First-principles data

Formula, Space group, Theory, Result
titanium manganese silicide TiMnSi2, No. 55, r2SCAN, ΔE_hull 0.0 meV per atom; cohesive energy 4.89 eV/atom; density of states at the Fermi energy 0.31 per eV per atom; γ_bare 2.92 mJ/(mol K²); density 5.01 g/cc
intermetallic CaLaGa, No. 194, r2SCAN, ΔE_hull 0.0 meV per atom; cohesive energy 3.47 eV/atom; density of states at the Fermi energy 0.11 per eV per atom; γ_bare 0.78 mJ/(mol K²); density 4.78 g/cc
Ta6Fe5Ru, Cmmm, r2SCAN, ΔE_hull 46 meV per atom; cohesive energy 6.56 eV/atom; density of states at the Fermi energy 0.63 per eV per atom; γ_bare 18.0 mJ/(mol K²); density 13.86 g/cc; formation energy with SOC -0.130 eV/atom
intermetallic AgAu5, No. 189, r2SCAN, ΔE_hull 9 meV per atom; cohesive energy 3.36 eV/atom; density of states at the Fermi energy 0.27 per eV per atom; γ_bare 3.84 mJ/(mol K²); density 17.26 g/cc; formation energy with SOC -0.028 eV/atom